Bi2 Ca6 P1 S1 [P2_1/c, #14]; r2SCAN+rVV10; formation energy per atom: -1.32 eV/atom
DyRh3C [Pm-3m], electrons; HSE06; thermopower S with 1e+18 carriers/cm³ at 300 K: -6 uV/K; thermopower S with 1e+19 carriers/cm³ at 300 K: -6 uV/K; thermopower S with 1e+20 carriers/cm³ at 300 K: -7 uV/K; thermopower S with 1e+21 carriers/cm³ at 300 K: -8 uV/K
Ge1 Hf1 Se3 [Pnma, #62]; r2SCAN+rVV10 shifted to the HSE06 gap; zero-frequency electronic refractive index: 3.00; electronic contribution to the dielectric constant: 8.98; index of refraction at 589 nm: 3.74; zero-frequency electronic birefringence Δn(0): 0.272; birefringence Δn at 589 nm: 1.295; energy at which direct absorption first reaches 1 per micrometre: 1.45 eV
Te74Ge26 glass; a learned potential; ρ: 5.307 g/cm³; atomic number density ρ0: 28.208 atoms/nm³; average coordination number Z: 2.665
SrN2O6 (100)/Gd3NbO7 (010) junction; r2SCAN+rVV10; separation work: 0.71 J/m2; shortest distance across the interface: 2.30 angstrom; interface dipole barrier: 0.01 eV
Ca1 P4 Si2 Sr1 [I-4, #82]; r2SCAN; effective hole mass parallel to the ab plane: 0.68 mₑ; mh* along c: 0.30 mₑ
Ca2NbO3N [Cmc21]; r2SCAN; modulus of the niobium nuclear quadrupole coupling e²Qq/h: 58.4 MHz; highest-frequency Nb NQR line: 9.72 MHz; Vzz(N): -1.12 ×10²¹ V/m²; EFG asymmetry parameter η at the N site: 0.19; modulus of the nitrogen nuclear quadrupole coupling e²Qq/h: 0.555 MHz; highest-frequency N NQR line: 0.443 MHz
As1 Hf1 P1 Ti1 [P6_3mc, #186]; PBEsol; room-temperature resistivity: 27.4 μΩ cm
Sc5Co2In4 intermetallic [Pbam, #55]; r2SCAN (remark: metallic, and in good metals electrons carry most of the heat); B/G: 1.57; compressional wave velocity: 4.99 km/s; transverse sound velocity: 2.93 km/s; mean acoustic wave velocity: 3.24 km/s; T_Debye: 357 K; glass limit of κ_lat: 0.83 W/m-K
GeVO4 [Cmmm]; r2SCAN+U; largest sphere-integrated spin magnetic moment: 0.79 μ_B
MgIr3Ga2 intermetallic [P4/mmm, #123]; r2SCAN; free-carrier plasma frequency: 5.89 eV; rms band velocity at the Fermi level: 10.7 ×10⁵ m/s; bulk resistivity × electron mean free path: 15.5 ×10⁻¹⁶ Ω m²; lowest Drude plasma frequency: 5.18 eV; maximum plasma frequency: 6.22 eV; ρλ along the most favorable axis: 13.7 ×10⁻¹⁶ Ω m²
Au4 Ir1 Pd11 Sb4 Sn12 (100) surface [Cm, #8]; the study of adsorption in HSE06+D4 (starting from r2SCAN's structures); H* adsorption energy ΔE_ads (hybrid DFT, HSE06+D4): -0.49 eV
C12H6S6 [C2/c, #15], same cell size and shape as C12H6Se6; r2SCAN+D3(BJ); mean nearest-neighbour (NN) spacing: 1.321 angstrom; average S-site bond length (first coordination sphere): 1.745 angstrom
KLiHfCl6 [P-31c]; r2SCAN+rVV10; EFG asymmetry parameter η at the Hf site: 0.00; modulus of the hafnium nuclear quadrupole coupling e²Qq/h: 84.4 MHz; highest-frequency Hf NQR line: 18.1 MHz; Vzz(Cl): 6.21 ×10²¹ V/m²; EFG asymmetry parameter η at the Cl site: 0.26; modulus of the chlorine nuclear quadrupole coupling e²Qq/h: 12.3 MHz
Y5InGa2 intermetallic [I4/mcm, #140]; r2SCAN; total magnetic moment per atom: 0.16 μB/atom
Ba2CuZn3Ge4 [P-4m2]; r2SCAN; 4s-projected electron count per Ge site in the occupied bands: 1.7; DOS-weighted average of E − EF over occupied Ge 4s states: -8.23 eV; 4p-projected electron count per Ge site in the occupied bands: 3.7; DOS-weighted average of E − EF over occupied Ge 4p states: -2.48 eV
BaZr2O5 (barium zirconium oxide) [C2/m, #12]; r2SCAN shifted to the HSE06 gap; zero-frequency electronic refractive index: 1.97; electronic contribution to the dielectric constant: 3.87; index of refraction at 589 nm: 2.00; zero-frequency electronic birefringence Δn(0): 0.013; birefringence Δn at 589 nm: 0.014; Abbe number Vd: 39
As1 Mg1 O6 V1 [P-31c, #163]; r2SCAN; volume per atom: 10.1 Å3/atom
Ge2 Pt1 S2 Te1 [P3m1, #156]; LDA; formation energy per atom: -0.20 eV/atom
V4Cr3Al intermetallic [P4/mmm, #123]; r2SCAN; 3d-projected electron count per V site in the occupied bands: 3.9; DOS-weighted average of E − EF over occupied V 3d states: -1.63 eV; 3d-projected electron count per Cr site in the occupied bands: 5.2; DOS-weighted average of E − EF over occupied Cr 3d states: -1.67 eV; 3p-projected electron count per Al site in the occupied bands: 2.6; DOS-weighted average of E − EF over occupied Al 3p states: -2.73 eV
SrMnP (strontium manganese phosphide) [P4/nmm, #129], at 4.5 GPa; LDA; electronic DOS in a window of about ±0.2 eV centered on the Fermi energy: 0.758 states/eV per atom; spin polarization around the Fermi energy: -35.58 %; maximum local spin moment: 1.294 μ_B; E_MCA (positive: easy axis, negative: easy plane): 0.095 meV/atom; magnetocrystalline anisotropy constant K (K > 0 for an easy axis): 0.800 MJ/m³; mL (most magnetic element): 0.025 μ_B
RaAl4 intermetallic [I4/mmm, #139]; r2SCAN; real dielectric function ε1(633 nm): 6.7; imaginary dielectric function ε2(633 nm): 34
F12 Sb2 Sr1 [P-1, #2], substitutional Si on the Sb site; r2SCAN+rVV10 with HSE06 band edges (remark: further charges may be stable); transition level ε(-1/0) measured from the VBM: 4.11 eV; transition level ε(-1/0) measured down from the CBM: 3.13 eV
Ta3Cr8In intermetallic [P3m1, #156]; r2SCAN; free-carrier plasma frequency: 2.72 eV; rms band velocity at the Fermi level: 2.70 ×10⁵ m/s; bulk resistivity × electron mean free path: 19.5 ×10⁻¹⁶ Ω m²; lowest Drude plasma frequency: 2.28 eV; maximum plasma frequency: 2.92 eV; ρλ along the most favorable axis: 17.9 ×10⁻¹⁶ Ω m²
Rb3NaAu2Bi2 intermetallic [Pm, #6]; PET-MAD-S 1.6 (machine-learned potential) (remark: without LO-TO splitting); highest phonon wavenumber at q = 0 (without LO–TO splitting): 149 1/cm
CsYSe2 (cesium yttrium selenide) [P6_3/mmc, #194]; r2SCAN+rVV10; effective mass of conduction electrons within the a–b plane: 0.48 mₑ; electron mass parallel to the c-axis: 0.56 mₑ
Ti3GaC (titanium gallium carbide) [Cmcm, #63]; the RPA on the volume (on r2SCAN's orbitals); RPA equilibrium volume: 14.09 Å3/atom
Ba3LaIrO6 [R-3c], at 300 K; r2SCAN; ω at 50% κph accumulation: 56 1/cm; ω at 90% κph accumulation: 132 1/cm
Rb6AmO6 (rubidium americium oxide) [R-3, #148]; HSE06; calculated bandgap: 2.14 eV
Co5Ru4Ni intermetallic [P3m1, #156]; PBEsol; maximum local spin moment: 1.364 μ_B
CdSe [P63mc]; r2SCAN+rVV10; mean Bader effective charge QB of Cd: 0.81 e; mean Bader effective charge QB of Se: -0.81 e
alpha-quartz SiO2 [P3221], Hf on Si's site next to interstitial Na; r2SCAN (remark: the host may rearrange around Hf_Si–Na_i(-1)); metastable transition level ε(-1/0) measured from the VBM: 5.02 eV